Formula	Space group	Method	Remark	Result	experimental value
rhombohedral Ga3Ni4Mn	R-3m	r²SCAN	-	mass per unit volume 8.644 g cm⁻³; mean nearest-neighbour distance 2.469 Å; a-axis length 4.071 Å; unit-cell parameter c 20.04 Å; average Ni-site bond length (first coordination sphere) 2.595 Å	-
SrLa2CoO6	Pna21	r²SCAN+U	-	mass per unit volume 5.41 g cm⁻³; decomposition energy (negative if stable) 30 meV/atom	-
trigonal WTi3N6	P-3	r²SCAN	-	mass per unit volume 5.20 g cm⁻³; cohesive energy (E_coh) 6.31 eV/atom; density of states at the Fermi energy 0.28 per eV per atom	-
triclinic ordered In0.5Al0.5N	P1	r²SCAN+rVV10	-	mass per unit volume 5.55 g cm⁻³; decomposition energy (negative if stable) 47 meV/atom; cohesive energy (E_coh) 4.86 eV/atom	-
48.1Al2O3·51.9SiO2 glass	-	r²SCAN+rVV10	a learned potential made the glass	dens. 2.87 g cm⁻³	-
monoclinic Sc5KSe8	C2/m	r²SCAN+rVV10	-	mass per unit volume 4.22 g cm⁻³; decomposition energy (negative if stable) 5 meV/atom; cohesive energy (E_coh) 5.06 eV/atom	-
tetragonal Al2GaNi2	I4mm	r²SCAN	-	mass per unit volume 6.41 g cm⁻³; decomposition energy (negative if stable) 132 meV/atom; cohesive energy (E_coh) 4.32 eV/atom; density of states at the Fermi energy 0.25 per eV per atom	-
tetragonal AgPd3Ge	I4/mmm	r²SCAN	-	mass per unit volume 10.46 g cm⁻³; decomposition energy (negative if stable) 204 meV/atom; cohesive energy (E_coh) 3.97 eV/atom; density of states at the Fermi energy 0.38 per eV per atom	-
Bi2ZrSnS6	R-3m	r²SCAN+rVV10	-	mass per unit volume 5.76 g cm⁻³; decomposition energy (negative if stable) 177 meV/atom; cohesive energy (E_coh) 4.00 eV/atom; density of states at the Fermi energy 0.41 per eV per atom	-
tetragonal AgPN2	I-42d	r²SCAN	-	mass per unit volume 6.28 g cm⁻³; decomposition energy (negative if stable) 114 meV/atom; cohesive energy (E_coh) 4.13 eV/atom	-
trigonal Al2PbS3	P-31m	r²SCAN	-	mass per unit volume 3.96 g cm⁻³; decomposition energy (negative if stable) 152 meV/atom; cohesive energy (E_coh) 4.03 eV/atom	-
cubic Nb2Sc2O7	Fd-3m	r²SCAN	-	mass per unit volume 5.225 g cm⁻³; mean nearest-neighbour distance 2.070 Å; a-axis length 9.952 Å; mean distance between the niobium site and the 6 closest atoms 2.038 Å	-
CaAlZr6N8	P3m1	r²SCAN	-	mass per unit volume 6.17 g cm⁻³; decomposition energy (negative if stable) 52 meV/atom; cohesive energy (E_coh) 6.70 eV/atom; density of states at the Fermi energy 0.22 per eV per atom	-
73.9Ga2O3·26.1ZrO2 glass	-	r²SCAN+rVV10	a learned potential made the glass	mass density ρ_m 5.175 g cm⁻³; modulus of elasticity 111 GPa; average cation coordination number 4.81; bond length averaged over all bonds 1.937 Å; formation energy per atom -2.27 eV/atom	-
AgRuS3	R-3c	r²SCAN+rVV10	-	mass per unit volume 5.86 g cm⁻³; decomposition energy (negative if stable) 350 meV/atom; cohesive energy (E_coh) 3.95 eV/atom	-
tetragonal NbTiS	P4/nmm	rev-vdW-DF2	-	mass per unit volume 5.84 g cm⁻³; decomposition energy (negative if stable) 103 meV/atom; density of states at the Fermi energy 0.60 per eV per atom	-
monoclinic NiP4	P2_1/c	r²SCAN	-	mass per unit volume 4.02 g cm⁻³; decomposition energy (negative if stable) 42 meV/atom; cohesive energy (E_coh) 3.86 eV/atom; density of states at the Fermi energy 0.46 per eV per atom	-
83ZnO·17In2O3 glass	-	r²SCAN+rVV10	a learned potential made the glass	mass density ρ_m 6.103 g cm⁻³; modulus of elasticity 101.159 GPa; average cation coordination number 4.531; bond length averaged over all bonds 2.046 Å; formation energy per atom -1.609 eV/atom	-
Ge9Sb8Te70.5Se12.4 glass	-	a learned potential	-	ρ_mass 5.512 g cm⁻³; number density (ρ_N) 28.582 atoms/nm³; mean coordination number 2.573	-
tetragonal Rh4SrSb2	I4/mcm	r²SCAN+rVV10	-	mass per unit volume 9.21 g cm⁻³; decomposition energy (negative if stable) 130 meV/atom; cohesive energy (E_coh) 4.85 eV/atom; density of states at the Fermi energy 0.88 per eV per atom	-
rhombohedral TaLiO2	R3m	r²SCAN	-	mass per unit volume 8.96 g cm⁻³; cohesive energy (E_coh) 6.33 eV/atom	-
orthorhombic Fe2CaO4	Pnma	r²SCAN+U	-	mass per unit volume 4.80 g cm⁻³; decomposition energy (negative if stable) -8 meV/atom	density = 4.68 g/cm³
MgTaAs2	P63/mmc	r²SCAN	-	mass per unit volume 7.79 g cm⁻³; decomposition energy (negative if stable) 107 meV/atom; cohesive energy (E_coh) 4.40 eV/atom; density of states at the Fermi energy 0.61 per eV per atom	-
triclinic ordered Sr0.5Ca0.5O2H	P-1	r²SCAN	-	mass per unit volume 3.21 g cm⁻³; cohesive energy (E_coh) 4.51 eV/atom	-